r2SCAN-D4 gives [Mg(TiF6)(pyrazine)2]_n a binding of CO2 of 52.9 kJ/mol, a binding of C2H2 of 53.5 kJ/mol and a binding of Xe of 31.0 kJ/mol.